DFT results

orthorhombic Mg2CdO3 (Immm, no. 71) | RPA@r²SCAN | formation energy from the elements -2.38 eV per atom
monoclinic Mg2BeCd2HgSe6 (Pm, no. 6) | LDA (remark: doubtful: it includes the strain energy of another functional's geometry) | formation energy from the elements -0.71 eV per atom
tetragonal CoIrAgAl3 (I4/mmm, no. 139) | LDA (remark: doubtful: it includes the strain energy of another functional's geometry) | formation energy from the elements -0.56 eV per atom
tetragonal Ti4RuAl5 (P4/mmm, no. 123) | OFR2 (remark: doubtful: it includes the strain energy of another functional's geometry) | formation energy from the elements -0.45 eV per atom
orthorhombic RuRh3 (Pmmm, no. 47) | TM | formation energy from the elements 0.01 eV per atom
monoclinic B4C (Cm, no. 8) | PBE0 | formation energy from the elements -0.12 eV per atom; vs observed: B4C (R-3m): formation enthalpy = -71 kJ/mol (298 K)
orthorhombic BiRhHf15Ti7O48 (Cmm2, no. 35) | r²SCANh | formation energy from the elements -3.40 eV per atom
tetragonal LaZnSi (I41md, no. 109) | PBEsol | formation energy from the elements -0.65 eV per atom
monoclinic Sn4AsI2Br3 (C2/m, no. 12) | PET-OMat-S (machine-learned potential) | formation energy from the elements -0.60 eV per atom
Mg4La4BiSb3O2 (Amm2) | HSE06 | formation energy from the elements -1.46 eV per atom
orthorhombic Co8InSiAl6 (Fmmm, no. 69) | PBEsol | formation energy from the elements -0.49 eV per atom
triclinic ordered IrI0.5Br2.5 (P1, no. 1) | r²SCAN+rVV10 | formation energy from the elements -0.59 eV per atom